r²SCAN with HSE06 band edges gives a N_C center in rhombohedral B₄C (6c site (0, 0, 0.11)) an unpaired electron number in the q = +1 state of 0.00 and an unpaired electron number in the q = 0 state of 1.